When In₃AlP₃As (Amm2, no. 38) is calculated with r²SCAN, the volume of the conventional unit cell (16 atoms) is 399.6 Å³ and the volume per atom is 24.98 Å³.
When Na₃Pb₂Cl₇ (C2/m, no. 12) is calculated with r2SCAN+rVV10, the volume of the conventional unit cell is 585.6 Å³ and the number of formula units Z is 2.
We ran GGA-PBEsol on In₂Ga₃BN₆ (P3m1, no. 156) and found that its volume of the conventional unit cell (Z = 1) is 141.5 Å³.
We ran r²SCAN on LaMoSbO₆ (P4̄2₁m, no. 113) and found that its volume of the conventional unit cell (18 atoms) is 284.2 Å³.
When YZnSn (P63/mmc) is calculated with r²SCAN, the volume of the conventional unit cell (Z = 4) is 277.7 Å³.
We ran PET-OMat-S (machine-learned potential) on Ru₃Ir₂NiAl₂ (P4/mmm, no. 123) and found that its volume of the conventional unit cell (Z = 1) is 108.1 Å³ and its volume per atom is 13.51 Å³.
When YTh₂Fe (Cmcm, no. 63) is calculated with DFT-LDA, the volume of the conventional unit cell is 388.6 Å³, the number of formula units Z is 4 and the volume per atom is 24.29 Å³.
When Ba₂GaSe₄ (P2₁/c, no. 14) is calculated with HSE, the volume of the conventional unit cell (56 atoms) is 1746 Å³.
When WV2C2 (R-3m) is calculated with SevenNet-l3i5 (machine-learned potential), the volume of the conventional unit cell (hexagonal axes) is 166.5 Å³ and the number of atoms in the cell is 15.
We ran GGA-PBEsol on Hg₃STe₂ (Cc, no. 9) and found that its volume of the conventional unit cell is 747.4 Å³ and its number of formula units Z is 4.
When AgCu₂PO₄ (I4̄2m, no. 121) is calculated with GGA-PBEsol, the volume of the conventional unit cell is 186.1 Å³ and the number of formula units Z is 2.
We ran SevenNet-l3i5 (machine-learned potential) on InGaPAs (P3m1, no. 156) and found that its volume of the conventional unit cell (8 atoms) is 201.3 Å³ and its volume per atom is 25.16 Å³.
We ran DFT-LDA on LiCaAlP₂ (Pmmm, no. 47) and found that its volume of the conventional unit cell (5 atoms) is 113.1 Å³.
We ran GGA-PBEsol on Co₃CuSe₄S₄ (C2/m, no. 12) and found that its volume of the conventional unit cell is 387.4 Å³ and its number of atoms in the cell is 24.
When ordered CoGe₀.₂₅Si₀.₇₅ (R3, no. 146) is calculated with GGA-PBEsol, the volume of the conventional unit cell (hexagonal axes) is 261.4 Å³ and the number of atoms in the cell is 24.
When 14H-cadmium iodide is calculated with PET-OMat-S+D3(BJ) (machine-learned potential), the volume of the conventional unit cell is 750.4 Å³ and the number of formula units Z is 7.
When LiIrO₃ (C2/m, no. 12) is calculated with r²SCAN, the volume of the conventional unit cell (20 atoms) is 229.6 Å³ and the volume per atom is 11.48 Å³.
We ran PET-OMat-S (machine-learned potential) on CdMg₃ZnTe₅ (Pm, no. 6) and found that its volume of the conventional unit cell (20 atoms) is 677.7 Å³.
When Cs₂TaNbO₆ (R3m, no. 160) is calculated with PET-OMAD-S (machine-learned potential), the volume of the conventional unit cell (hexagonal axes, 30 atoms) is 433.0 Å³.
When LaMg₂ (P6/mmm, no. 191) is calculated with r²SCAN, the volume of the conventional unit cell is 85.35 Å³ and the number of formula units Z is 1.
When MnMo₇S₁₆ (Amm2, no. 38) is calculated with r2SCAN+rVV10, the volume of the conventional unit cell is 861.6 Å³ and the number of atoms in the cell is 48.
We ran r2SCAN+rVV10 on barium hydride chloride (BaHCl) (P4/nmm, no. 129) and found that its volume of the conventional unit cell (Z = 2) is 137.1 Å³.
When Ni3Bi2S2 (Pmmn) is calculated with r²SCAN, the volume of the conventional unit cell is 255.2 Å³ and the number of formula units Z is 2.
We ran MACE-MPA-0 (machine-learned potential) on NbTaCSi (P4/mmm, no. 123) and found that its volume of the conventional unit cell is 55.51 Å³ and its number of atoms in the cell is 4.